DFT results

At the r2SCAN level, monoclinic Nb12O29 shows a magnetization M of 0.03 Bohr magnetons per atom.
At the r2SCAN+U level, Cu2MnF8 (I-42m, #121) shows a magnetization M of 0.00 Bohr magnetons per atom.
At the r2SCAN+U level, PbInPuCl6 (P-31c, #163) shows a magnetization M of 0.56 Bohr magnetons per atom.
According to PBEsol, HfNb4C5 (I4/mmm, #139) has a magnetization M of 0.00 Bohr magnetons per atom.
According to r2SCAN+rVV10, a (11-20) slab of RbNiBr3 (P63/mmc, #194) (film thickness 10.9 Å) (remark: not the ground state) has a magnetization M of 0.40 Bohr magnetons per atom.
According to r2SCAN, CeIrIn (P-62m, #189) has a magnetization M of 0.00 Bohr magnetons per atom.
At the PBE+U level, CoF2 (P42/mnm, #136) (remark: in its own antiferromagnetic order) shows a magnetization M of 0.00 Bohr magnetons per atom.
At the r2SCAN+U level, Rh2O3(II)-type Fe2O3 shows a magnetization M of 0.00 Bohr magnetons per atom. When Fe2O3 (γ (maghemite)) is measured, the saturation moment per atom is 0.478 μB (0 K).
According to r2SCAN+rVV10, Fr2MnSe2 (Ibam, #72) has a magnetization M of 0.00 Bohr magnetons per atom.
At the r2SCAN level, Yb2Cu(SO4)2(TeO3)2 (P-1, #2) shows a magnetization M of 0.14 Bohr magnetons per atom.
At the r2SCAN level, Fe7InN2 (P4/mmm, #123) shows a magnetization M of 1.71 Bohr magnetons per atom.
At the r2SCAN level, Fe2CoNi9 (P4/mmm) shows a magnetization M of 1.23 Bohr magnetons per atom.
At the r2SCAN level, Sr2MnRh3Ge4 (P-4m2, #115) shows a magnetization M of 0.31 Bohr magnetons per atom.
At the r2SCAN level, MgCd2Sb2 (P42/nmc, #137) shows a magnetization M of 0.00 Bohr magnetons per atom.
At the r2SCAN level, VCrP2 (P-3m1) shows a magnetization M of 0.00 Bohr magnetons per atom.
According to r2SCAN, Ti2Nb3 (I4/mmm, #139) has a magnetization M of 0.00 Bohr magnetons per atom.
According to r2SCAN, GdCuSi2 (Cmcm, #63) has a magnetization M of 0.00 Bohr magnetons per atom.
At the r2SCAN level, PrCo2Ge2 (I4/mmm) (remark: 4f moments left out) shows a magnetization M of 0.00 Bohr magnetons per atom.
At the r2SCAN level, HfNi6Al6 (Immm, #71) shows a magnetization M of 0.06 Bohr magnetons per atom.
According to r2SCAN+D3(BJ), TaVPt6 (Cmmm, #65) (+2.4% biaxial strain in (001), no Poisson relaxation) has a magnetization M of 0.16 Bohr magnetons per atom.
At the PBEsol level, Zr2VAl3 (R-3m, #166) shows a magnetization M of 0.03 Bohr magnetons per atom.
At the r2SCAN level, Li6MgCl8 (P-42m, #111) shows a magnetization M of 0.00 Bohr magnetons per atom.
According to HSE06, Ni3V2O8 (R-3m, #166) has a magnetization M of 0.00 Bohr magnetons per atom.
According to r2SCAN, hexagonal Mn3Ge (P63/mmc) has a magnetization M of 2.60 Bohr magnetons per atom. Experiment gives Mn3Ge (D0_22, I4/mmm) a saturation moment per atom of 0.23 μB (298 K, composition Mn3.4Ge).